Computed values

[PBE+U] hexagonal Gd2Tl2SbBi3 [P6/mmm, hexagonal]: net moment per formula unit = 0.00 μB
[r²SCAN] tetragonal lithium thulium oxide [I41/amd, tetragonal] (remark: 4f moments left out): magnetic moment = 0.00 μB/formula unit
[r²SCAN] baddeleyite-type NbON [P21/c]: total magnetic moment = 0.00 μB per formula unit
[r2SCAN+U] monoclinic CsMnPO3F3 [P21, monoclinic]: magnetic moment = 0.00 μB/formula unit
[r²SCAN] orthorhombic ZnAlPSe [Pmm2, orthorhombic]: magnetic moment per formula unit = 0.00 μB
[r2SCAN+U] orthorhombic CaCrMoO4 [Pmmn, orthorhombic]: total spin moment = 0.00 μB per formula unit
[r²SCAN] tetragonal ScIn4N5 [I4/m, tetragonal]: total magnetic moment = 0.00 μB per formula unit
[r2SCAN+rVV10] hexagonal CuTaS2 [P63mc, hexagonal]: net moment per formula unit = 0.00 μB
[r2SCAN+rVV10] trigonal NaCuMgTe2 [P3m1, trigonal]: total magnetization per formula unit = 0.00 Bohr magnetons
[r²SCAN] rhombohedral Mg3Si(BO3)2(CO3)2 [R-3, rhombohedral]: magnetic moment per formula unit = 0.00 μB
[r2SCAN+rVV10] cubic Mn3Ni2Si [Fd-3m, cubic]: magnetic moment = 11.60 μB/formula unit
[r²SCAN] tetragonal Mn6RhPt [P4/mmm, tetragonal]: magnetic moment per formula unit = 7.13 μB
[r2SCAN+rVV10] tetragonal Rb2AgFeBr6 [I4/m, tetragonal]: total spin moment per formula unit = 0.00 μB
[r²SCAN] PdGaAlO5 [Pnnm]: total magnetization per formula unit = 0.00 Bohr magnetons
[r²SCAN] orthorhombic CdAl2As2Te [Cmc21, orthorhombic]: net moment = 0.00 μB/formula unit
[r²SCAN] orthorhombic CrMn3B2 [Fmm2, orthorhombic]: total magnetization per formula unit = 1.27 Bohr magnetons